DFT results

## Ba₇Fe₂O₁₀ (I4/mmm)
PET-OMat, harmonic, at constant volume, on a structure that the potential relaxed and DFT didn't results
harmonic heat capacity at 298 K by a learned potential: 426 J/(mol K)

## NaTlO (R3m)
a learned potential, harmonic, at constant volume, on a structure that the potential relaxed and DFT didn't results
harmonic heat capacity at 298 K by a learned potential: 68.4 J/(mol K)

## ScTc (Pm-3m)
a learned potential, harmonic, at constant volume, on a structure that the potential relaxed and DFT didn't results
harmonic heat capacity at 298 K by a learned potential: 47.2 J/(mol K)

## CsNaHfF₆ (F-43m)
a learned potential, harmonic, at constant volume, on a structure that the potential relaxed and DFT didn't results
harmonic heat capacity at 298 K by a learned potential: 197.1 J/(mol K)

## BaRu₄Sn₂ (I4/mcm), element: Sn
PET-MAD, harmonic, at constant volume, on a structure that the potential relaxed and DFT didn't results
harmonic heat capacity at 298 K by a learned potential: 168.0 J/(mol K)

## SrCo₂H₆ (P-31m)
a learned potential, harmonic, at constant volume, on a structure that the potential relaxed and DFT didn't results
harmonic heat capacity at 298 K by a learned potential: 99.9 J/(mol K)

## MnV₂O₇ (C2)
PET-OMat, harmonic, at constant volume, on a structure that the potential relaxed and DFT didn't results
harmonic heat capacity at 298 K by a learned potential: 182 J/(mol K)

## Lu₄Pd₃ (I4/mmm)
a learned potential, harmonic, at constant volume, on a structure that the potential relaxed and DFT didn't results
harmonic heat capacity at 298 K by a learned potential: 171.5 J/(mol K)

## RbSrBeF₅ (P3m1)
a learned potential, harmonic, at constant volume, on a structure that the potential relaxed and DFT didn't results
harmonic heat capacity at 298 K by a learned potential: 163.2 J/(mol K)

## SrLaOs2N4 (P4/mmm)
a learned potential, harmonic, at constant volume, on a structure that the potential relaxed and DFT didn't results
harmonic heat capacity at 298 K by a learned potential: 155.2 J/(mol K)

## LiCa2SiN3 (C2/c)
a learned potential, harmonic, at constant volume, on a structure that the potential relaxed and DFT didn't results
harmonic heat capacity at 298 K by a learned potential: 127.4 J/(mol K)

## Li₂TiWO₆ (R3)
a learned potential, harmonic, at constant volume, on a structure that the potential relaxed and DFT didn't results
harmonic heat capacity at 298 K by a learned potential: 183 J/(mol K)

## Li₄Fe₂Zr₂O₉ (Cmmm)
a learned potential, harmonic, at constant volume, on a structure that the potential relaxed and DFT didn't results
harmonic heat capacity at 298 K by a learned potential: 321 J/(mol K)

## CaLaN₂H (R3m)
a learned potential, harmonic, at constant volume, on a structure that the potential relaxed and DFT didn't results
harmonic heat capacity at 298 K by a learned potential: 92.0 J/(mol K)

## NiIr2 (Cmcm), element: Ni
a learned potential, harmonic, at constant volume, on a structure that the potential relaxed and DFT didn't results
harmonic heat capacity at 298 K by a learned potential: 70.5 J/(mol K)

## RbGd₃O₄F₂ (P2₁/m)
a learned potential, harmonic, at constant volume, on a structure that the potential relaxed and DFT didn't results
harmonic heat capacity at 298 K by a learned potential: 214 J/(mol K)

## RbPdAuCl₄ (P2₁/c)
PET-MAD, harmonic, at constant volume, on a structure that the potential relaxed and DFT didn't results
harmonic heat capacity at 298 K by a learned potential: 164.5 J/(mol K)

## AgBe₂AlS₄ (R3m)
a learned potential, harmonic, at constant volume, on a structure that the potential relaxed and DFT didn't results
harmonic heat capacity at 298 K by a learned potential: 160.0 J/(mol K)

## Ti2MoGe2 (P4/mbm), element: Ge
a learned potential, harmonic, at constant volume, on a structure that the potential relaxed and DFT didn't results
harmonic heat capacity at 298 K by a learned potential: 113.5 J/(mol K)

## GdFe₂H₆ (Fm-3m), element: H
PET-OMat, harmonic, at constant volume, on a structure that the potential relaxed and DFT didn't results
harmonic heat capacity at 298 K by a learned potential: 126.0 J/(mol K)

## Cs₂UO₄ (I4/mmm)
PET-OMat, harmonic, at constant volume, on a structure that the potential relaxed and DFT didn't results
harmonic heat capacity at 298 K by a learned potential: 153.3 J/(mol K)
measured: heat capacity 152.76 J/(mol K) (single crystal, 298.15 K, adiabatic calorimetry)

## GdMnOsH6 (F-43m), element: H
a learned potential, harmonic, at constant volume, on a structure that the potential relaxed and DFT didn't results
harmonic heat capacity at 298 K by a learned potential: 110.7 J/(mol K)

## Hg₂MoO₄ (C2/c)
a learned potential, harmonic, at constant volume, on a structure that the potential relaxed and DFT didn't results
harmonic heat capacity at 298 K by a learned potential: 140.0 J/(mol K)

## K₂MnSe₄ (I-42d)
a learned potential, harmonic, at constant volume, on a structure that the potential relaxed and DFT didn't results
harmonic heat capacity at 298 K by a learned potential: 168.0 J/(mol K)

## GdTa₃H₈ (Pm-3m), element: H
a learned potential, harmonic, at constant volume, on a structure that the potential relaxed and DFT didn't results
harmonic heat capacity at 298 K by a learned potential: 116 J/(mol K)

## Li4CaSeS2 (R-3m)
a learned potential, harmonic, at constant volume, on a structure that the potential relaxed and DFT didn't results
harmonic heat capacity at 298 K by a learned potential: 172.0 J/(mol K)

## Ca2Ni3F12 (R-3)
a learned potential, harmonic, at constant volume, on a structure that the potential relaxed and DFT didn't results
harmonic heat capacity at 298 K by a learned potential: 347 J/(mol K)

## SnS (P21/m)
PET-MAD, harmonic, at constant volume, on a structure that the potential relaxed and DFT didn't results
harmonic heat capacity at 298 K by a learned potential: 47.6 J/(mol K)
measured: SnS (B29, Pnma): heat capacity 49.3 J/(mol K) (298.15 K)

## PbBi₃F₂ (P-3m1)
a learned potential, harmonic, at constant volume, on a structure that the potential relaxed and DFT didn't results
harmonic heat capacity at 298 K by a learned potential: 144.6 J/(mol K)

## W4SnB2 (I4/mcm), element: Sn
PET-MAD, harmonic, at constant volume, on a structure that the potential relaxed and DFT didn't results
harmonic heat capacity at 298 K by a learned potential: 147.7 J/(mol K)

## Na₃VO₄ (Pnma)
a learned potential, harmonic, at constant volume, on a structure that the potential relaxed and DFT didn't results
harmonic heat capacity at 298 K by a learned potential: 158.4 J/(mol K)
measured: Na3VO4 (phase not stated): heat capacity 164.6 J/(mol K) (295.99 K)

## SrBe₃O₄ (P-62c)
a learned potential, harmonic, at constant volume, on a structure that the potential relaxed and DFT didn't results
harmonic heat capacity at 298 K by a learned potential: 119.2 J/(mol K)